Calculated properties

Formula  Space group  Case  Theory  Remark  Result  observed
InAl7As7P  Cm, No. 8  +3% (100) biaxial strain  DFT-PBEsol  -  calculated smallest direct gap 1.144 eV  -
GaAlN2  P4/nmm, No. 129  P = 8 GPa  DFT-HSE06  -  calculated smallest direct gap 3.939 eV  -
magnesium boron nitride  P6_3/mmc, No. 194  -0.5% (11-20) biaxial strain  DFT-PBEsol  -  calculated smallest direct gap 1.230 eV  -
6H-silicon carbide  P6_3mc, No. 186  +1% (10-10) biaxial strain  PBEsol+D3(BJ)  -  calculated smallest direct gap 2.983 eV  unstrained SiC (3C, F-43m): smallest direct gap = 5.8 eV (X5v-X1c critical point transition, assigned with band calculation, reflectivity)
Si4H11NO2Te  Pmn21  -  HSE06+D3(BJ)  -  calculated smallest direct gap 4.102 eV  -
K2CdSnS4  I-42m, No. 121  P = 3 GPa  PBEsol+D3(BJ)  -  calculated smallest direct gap 2.245 eV  -
InGa5BP7  R3m, No. 160  -  DFT-r2SCAN  -  calculated smallest direct gap 0.208 eV  -
K2Sr2AsP  P-4m2, No. 115  using the K2Ba2AsP cell parameters  r2SCAN+D3(BJ)  -  calculated smallest direct gap 1.361 eV  -
Hg2Mn2S3Te  Pm  on the lattice of Pb2Mn2S3Te  HSEsol  -  calculated smallest direct gap 0.754 eV; largest spin moment on one atom 4.431 μB  -
Ca4Au2AsP  P2/m, No. 10  -  DFT-HSE06  -  calculated smallest direct gap 0.428 eV  -
CaZn2SeO6  R3, No. 146  -  DD-r2SCANH  -  calculated smallest direct gap 4.822 eV  -
InGaSeTe  P3m1, No. 156  -1.5% biaxial (0001) strain at constant perpendicular cell length  optB88-vdW  doubtful: the gap is so narrow that the bands may be crossed or inverted  calculated smallest direct gap 0.147 eV  -
RbKS5  Cm  on the lattice of RbKSe5  DFT-HSE06  -  calculated smallest direct gap 2.218 eV; hole mass (harmonic mean over directions) 0.998 m_e  -
RbLaS2  R-3m  (11-20) surface, 4.3 Å film  GW (G0W0 from r2SCAN)  doubtful  calculated smallest direct gap 5.493 eV  -
RbBeAs  P-6m2, No. 187  -  MS2  -  calculated smallest direct gap 1.353 eV  -
As2S2Te  R3m, No. 160  using the Sb2S2Te cell parameters  DFT-HSE06  -  calculated smallest direct gap 1.172 eV  -